fcc elemental silver by DFT-r2SCAN -> volume of the conventional unit cell 69.22 Å³, number of atoms in the cell 4, volume per atom 17.31 Å³
Li2PbNb2O7 (I4/mmm) by MACE-MPA-0 (machine-learned potential) -> cell volume V (Z = 2) 299.0 Å³, volume per atom 12.46 Å³
C7H5P (Pc) by r2SCAN+D3(BJ)-ATM -> volume of the unit cell (26 atoms) 313.8 Å³
Li11Bi2I5 (R3m) by r2SCAN+rVV10 -> conventional cell volume (hexagonal axes, Z = 3) 1490 Å³
Ca3Cu2Zn2P4 (P-3m1) by DFT-HSE06 -> unit cell volume 207.8 Å³, number of atoms in the cell 11
CoVO3 (P-1) by r2SCAN+U -> unit cell volume 100.6 Å³, number of atoms in the cell 10
SiGe (P-3m1) by PET-OMAD-S (machine-learned potential) -> volume of the conventional unit cell 84.99 Å³, number of formula units Z 2
CmPt2 (Fd-3m) by DFT-r2SCAN -> unit cell volume 457.5 Å³, number of atoms in the cell 24, volume per atom 19.06 Å³
thorium digermanide (Cmmm) by DFT-r2SCAN -> volume of the unit cell 282.0 Å³, number of atoms in the cell 12
Sn3GeTe4 (R3m) by r2SCAN+rVV10 -> cell volume (hexagonal axes, 24 atoms) 748.3 Å³
Ga4NAs2Sb (I-42m) by DFT-PBEsol -> conventional cell volume 324.2 Å³, number of atoms in the cell 16
Nb2RuZn (P4/mmm) by PET-OMAD-S (machine-learned potential) -> unit cell volume 62.71 Å³, number of atoms in the cell 4
LiNbS3 (P4mm) by r2SCAN+rVV10 -> unit-cell volume (Z = 1) 126.1 Å³
TiPd6Ag (P4/mmm) by DFT-r2SCAN -> volume of the unit cell 121.0 Å³, number of atoms in the cell 8, volume per atom 15.13 Å³
rock-salt tantalum mononitride by SevenNet-0 (machine-learned potential) -> unit cell volume (8 atoms) 86.46 Å³, volume per atom 10.81 Å³
tetragonal PTO (P4mm) by DFT-PBEsol -> conventional cell volume 62.93 Å³, number of atoms in the cell 5